Formula & Space group & Functional & Result \\
\hline
Rh5ZrSc2Ge2 & P4/mbm, #127 & DFT (r2SCAN) & imaginary part of the interband dielectric function at 3 eV 16; imaginary part of the interband dielectric function at 5 eV 9.2 \\
PdSr2Si3 & P6/mmm, #191 & DFT (r2SCAN) & imaginary part of the interband dielectric function at 0.5 eV 32; imaginary part of the interband dielectric function at 0.75 eV 18; imaginary part of the interband dielectric function at 1 eV 17; imaginary part of the interband dielectric function at 1.25 eV 11; imaginary part of the interband dielectric function at 1.5 eV 11; imaginary part of the interband dielectric function at 2 eV 9.0 \\
AlAu4AgMg2 & R-3m, #166 & DFT (r2SCAN) & imaginary part of the interband dielectric function at 3 eV 4.0; imaginary part of the interband dielectric function at 5 eV 3.4 \\
GaPd4Mn2Sb & R-3m, #166 & DFT (r2SCAN) & imaginary part of the interband dielectric function at 3 eV 10; imaginary part of the interband dielectric function at 5 eV 8.2 \\
NbTaC & Pnma, #62 & DFT (r2SCAN) & imaginary part of the interband dielectric function at 3 eV 16; imaginary part of the interband dielectric function at 5 eV 12 \\
AgPt2Mg3Y3 & P-62m, #189 & DFT (r2SCAN) & imaginary part of the interband dielectric function at 3 eV 8.9; imaginary part of the interband dielectric function at 5 eV 5.3 \\
Au4CaSb & F-43m, #216 & DFT (r2SCAN) & imaginary part of the interband dielectric function at 3 eV 19; imaginary part of the interband dielectric function at 5 eV 7.0 \\
Ni2SiP & P21/c, #14 & DFT (r2SCAN) & imaginary part of the interband dielectric function at 3 eV 11; imaginary part of the interband dielectric function at 5 eV 14 \\
In5PdHf & P4/mmm, #123 & DFT (r2SCAN) & imaginary part of the interband dielectric function at 0.5 eV 79; imaginary part of the interband dielectric function at 0.75 eV 46; imaginary part of the interband dielectric function at 1 eV 33; imaginary part of the interband dielectric function at 1.25 eV 27; imaginary part of the interband dielectric function at 1.5 eV 26; imaginary part of the interband dielectric function at 2 eV 24 \\
PtVTa2 & P42/mmc, #131 & DFT (r2SCAN) & imaginary part of the interband dielectric function at 0.5 eV 101; imaginary part of the interband dielectric function at 0.75 eV 65; imaginary part of the interband dielectric function at 1 eV 57; imaginary part of the interband dielectric function at 1.25 eV 48; imaginary part of the interband dielectric function at 1.5 eV 39; imaginary part of the interband dielectric function at 2 eV 34 \\
Sn2SbTe & R-3m, #166 & r2SCAN+rVV10 & imaginary part of the interband dielectric function at 0.5 eV 8.0; imaginary part of the interband dielectric function at 0.75 eV 2.6; imaginary part of the interband dielectric function at 1 eV 14; imaginary part of the interband dielectric function at 1.25 eV 80; imaginary part of the interband dielectric function at 1.5 eV 62; imaginary part of the interband dielectric function at 2 eV 29 \\
β-YAl3 & R-3m & DFT (r2SCAN) & imaginary part of the interband dielectric function at 3 eV 19; imaginary part of the interband dielectric function at 5 eV 7.6 \\
Bi2Sn3Te6 & R3m & r2SCAN+rVV10 & imaginary part of the interband dielectric function at 0.5 eV 33; imaginary part of the interband dielectric function at 0.75 eV 29; imaginary part of the interband dielectric function at 1 eV 40; imaginary part of the interband dielectric function at 1.25 eV 31; imaginary part of the interband dielectric function at 1.5 eV 34; imaginary part of the interband dielectric function at 2 eV 33 \\
Sn2AlBa3O9 & P-3m1, #164 & DFT (r2SCAN) & imaginary part of the interband dielectric function at 0.5 eV 4.7; imaginary part of the interband dielectric function at 0.75 eV 1.8; imaginary part of the interband dielectric function at 1 eV 0.66; imaginary part of the interband dielectric function at 1.25 eV 1.3; imaginary part of the interband dielectric function at 1.5 eV 0.96; imaginary part of the interband dielectric function at 2 eV 0.11 \\
Ga2MgY & P4/mmm, #123 & DFT (r2SCAN) & imaginary part of the interband dielectric function at 3 eV 11; imaginary part of the interband dielectric function at 5 eV 8.0 \\
Cd4CsSb3 & P4/mmm, #123 & r2SCAN+rVV10 & imaginary part of the interband dielectric function at 3 eV 17; imaginary part of the interband dielectric function at 5 eV 6.2 \\
Sc4Zr5 & I4/mmm & DFT (r2SCAN) & imaginary part of the interband dielectric function at 0.5 eV 100; imaginary part of the interband dielectric function at 0.75 eV 52; imaginary part of the interband dielectric function at 1 eV 36; imaginary part of the interband dielectric function at 1.25 eV 29; imaginary part of the interband dielectric function at 1.5 eV 24; imaginary part of the interband dielectric function at 2 eV 14 \\
Ga4NiSm & Cmcm, #63 & DFT (r2SCAN) & imaginary part of the interband dielectric function at 3 eV 18; imaginary part of the interband dielectric function at 5 eV 8.2 \\
SnCaSrN & Cmcm, #63 & DFT (r2SCAN) & imaginary part of the interband dielectric function at 3 eV 10; imaginary part of the interband dielectric function at 5 eV 4.8 \\
AlGaZn2 & P4/mmm, #123 & DFT (r2SCAN) & imaginary part of the interband dielectric function at 3 eV 9.0; imaginary part of the interband dielectric function at 5 eV 1.3 \\
AlGaCuZr & Pmmm, #47 & DFT (r2SCAN) & imaginary part of the interband dielectric function at 0.5 eV 23; imaginary part of the interband dielectric function at 0.75 eV 22; imaginary part of the interband dielectric function at 1 eV 22; imaginary part of the interband dielectric function at 1.25 eV 19; imaginary part of the interband dielectric function at 1.5 eV 16; imaginary part of the interband dielectric function at 2 eV 15 \\
NiY2Se & Cmcm, #63 & DFT (r2SCAN) & imaginary part of the interband dielectric function at 0.5 eV 67; imaginary part of the interband dielectric function at 0.75 eV 25; imaginary part of the interband dielectric function at 1 eV 20; imaginary part of the interband dielectric function at 1.25 eV 22; imaginary part of the interband dielectric function at 1.5 eV 15; imaginary part of the interband dielectric function at 2 eV 10 \\
MgAgIn14 & P4/mmm & DFT (r2SCAN) & imaginary part of the interband dielectric function at 3 eV 4.2; imaginary part of the interband dielectric function at 5 eV 1.0 \\
Ca2NiCu2 & Immm & DFT (r2SCAN) & imaginary part of the interband dielectric function at 3 eV 7.2; imaginary part of the interband dielectric function at 5 eV 3.9 \\
AlScY2 & P4/mmm, #123 & DFT (r2SCAN) & imaginary part of the interband dielectric function at 3 eV 6.8; imaginary part of the interband dielectric function at 5 eV 6.5 \\
InPt4La & F-43m, #216 & DFT (r2SCAN) & imaginary part of the interband dielectric function at 0.5 eV 46; imaginary part of the interband dielectric function at 0.75 eV 56; imaginary part of the interband dielectric function at 1 eV 23; imaginary part of the interband dielectric function at 1.25 eV 35; imaginary part of the interband dielectric function at 1.5 eV 24; imaginary part of the interband dielectric function at 2 eV 29 \\
Zn4Ca3Si4 & Immm, #71 & DFT (r2SCAN) & imaginary part of the interband dielectric function at 3 eV 19; imaginary part of the interband dielectric function at 5 eV 7.7 \\
Ti2CoP & P21/m & DFT (r2SCAN) & imaginary part of the interband dielectric function at 3 eV 19; imaginary part of the interband dielectric function at 5 eV 9.3 \\
Fe6LaSi6 & P6/mmm, #191 & DFT (r2SCAN) & imaginary part of the interband dielectric function at 3 eV 14; imaginary part of the interband dielectric function at 5 eV 14 \\
La2Pt5Ge & Cm & DFT (r2SCAN) & imaginary part of the interband dielectric function at 3 eV 13; imaginary part of the interband dielectric function at 5 eV 9.0 \\
Ta6NbRu & I4/mmm & DFT (r2SCAN) & imaginary part of the interband dielectric function at 0.5 eV 79; imaginary part of the interband dielectric function at 0.75 eV 52; imaginary part of the interband dielectric function at 1 eV 37; imaginary part of the interband dielectric function at 1.25 eV 32; imaginary part of the interband dielectric function at 1.5 eV 28; imaginary part of the interband dielectric function at 2 eV 22 \\
CuCaBa3 & Pm-3m, #221 & DFT (r2SCAN) & imaginary part of the interband dielectric function at 0.5 eV 52; imaginary part of the interband dielectric function at 0.75 eV 36; imaginary part of the interband dielectric function at 1 eV 30; imaginary part of the interband dielectric function at 1.25 eV 26; imaginary part of the interband dielectric function at 1.5 eV 15; imaginary part of the interband dielectric function at 2 eV 5.4 \\